Task: estimate the DFT (r2SCAN) result for Mn2NiPd5 (Cmmm).
Answer: magnetic moment per formula unit 10.5 μB

Task: estimate the hybrid DFT (HSE06) result for ZrTaCoSi2 (I-4m2) (remark: another spin order may be lower).
Answer: magnetic moment 2.24 μB/formula unit